## La3AuSn3 (#12)
DFT (r2SCAN) results
unit cell volume (Z = 4): 824.0 Å³

## Ni2CoCuSn4 (#164)
DFT-PBEsol results
cell volume V (8 atoms): 136.1 Å³
volume per atom: 17.02 Å³

## VMoMn2Co12 (#44)
MACE-MPA-0 (machine-learned potential) results
volume of the conventional unit cell (Z = 2): 360.6 Å³

## SnZnO2 (#11)
rev-vdW-DF2 results
volume of the unit cell: 123.3 Å³
number of formula units Z: 2
volume per atom: 15.41 Å³